RPBE run on Cu(111) (ε = −1.5%, T = 250 °C, p = 200 Pa) (remark: counted from water less hydrogen) finished: energy of oxygen in the adsorbed state = 1.13 eV
PBE run on Ag3Pd/Pd(111) system under conditions of 100 °C and 100 Pa (remark: counted from water less hydrogen) finished: energy of oxygen in the adsorbed state = 1.96 eV